DFT results

Formula, Symmetry, Case, Theory, Remark, Result
cubic YScZnIn, F-43m, -, PBEsol, -, atomic volume 21.9 Å³ per atom
orthorhombic ZrMoN2, Pnma, -, r2SCAN, -, 4d orbital population per Zr atom (occupied states) 2.3; Zr 4d-band center vs. E_F (occupied states) -4.91 eV; 4d orbital population per Mo atom (occupied states) 4.6; Mo 4d-band center vs. E_F (occupied states) -4.18 eV; 2p orbital population per N atom (occupied states) 4.1; N 2p-band center vs. E_F (occupied states) -5.63 eV
rhombohedral LaPdAl4Ge2, R-3m, -, r2SCAN, -, shear modulus 50.9 GPa; Young modulus 128 GPa; negative ratio of transverse to axial strain 0.26; calculated density 5.06 g/cc; bulk modulus under hydrostatic loading 88.3 GPa; universal anisotropy index A^U 0.37
groutite (manganese oxyhydroxide), -, -, r2SCAN+U, -, vibrational Helmholtz free energy at 50 K 129 meV atom⁻¹; vibrational Helmholtz free energy at 100 K 129 meV atom⁻¹; vibrational Helmholtz free energy at 200 K 124 meV atom⁻¹; vibrational Helmholtz free energy at 298 K 113 meV atom⁻¹; vibrational Helmholtz free energy at 600 K 52 meV atom⁻¹; vibrational Helmholtz free energy at 1000 K -77 meV atom⁻¹
tetragonal Mg2Ru2SnGe, P4mm, -, r2SCAN, -, ε_2^inter(3 eV) 11; ε_2^inter(5 eV) 8.5
tetragonal Y2NiPtC, P4/mmm, -, r2SCAN, -, real relative permittivity (n² − k²) at 633 nm 1.2; ε_2 at 633 nm 19
orthorhombic Cu2CdTiSe4, Pmn21, -, "HSEsol, of the electrons alone, at long wavelengths", -, refractive index anisotropy (Δn) 0.111; RI 2.911
monoclinic Y2CoGe3, Cm, -, r2SCAN, -, ε_2^inter(3 eV) 15; ε_2^inter(5 eV) 9.5
Sr3Mg4In2, C2/m, -, r2SCAN, -, shortest Mg–In distance 2.97 Å; shortest Sr–Mg distance 3.48 Å
SrCaSSe, R3m, -, LDA, doubtful: it includes the strain energy of another functional's geometry, heat of formation -2.20 eV per atom
LiCuSc2Te4, I-42m, -, r2SCAN, -, lowest optical phonon frequency at Γ (imaginary shown as negative) 45.03 cm^-1
tetragonal Sr2Au5Zn2, P4/mmm, -, r2SCAN, -, λ_dip (reflectance) 600 nm; reflectance R(λ_dip) 63 %
monoclinic MnZrS4, P2/m, -, r2SCAN+rVV10, -, size of the Zr NMR quadrupolar coupling C_Q 10.1 MHz; Zr NQR frequency ν_NQR (highest line) 2.98 MHz
cubic Zr6Ru7Al16 (100) surface, Fm-3m, "4 Al termination above Zr and, on the other side, 4 Al termination above Zr4Ru3", r2SCAN, -, mean specific surface energy 2.04 J/m²; average tensile surface stress (τ_11 + τ_22)/2 0.7 N/m
BP(110)/NdAlO3(10-14), -, -, r2SCAN+rVV10, -, work of separation 1.88 J/m²; minimum interfacial distance 1.49 Å; interfacial dipole shift 1.42 eV
anti-Ruddlesden-Popper Sr4P2O, -, -, r2SCAN+rVV10, -, heat of formation -1.81 eV per atom